compound; symmetry; theory; volume of the conventional unit cell (Z = 2) [Å³]
orthorhombic Ti3Ta3Si4; Amm2, no. 38; PET-OMat-S (machine-learned potential); 310.4